Simulation summary

HSE12s run on yttrium bismuth oxide (Y3BiO) (Pm-3m) finished: density of states within about 0.4 eV of the Fermi level = 0.872 states/eV per atom, highest zone-centre vibration of the computed cell = 331.9 cm⁻¹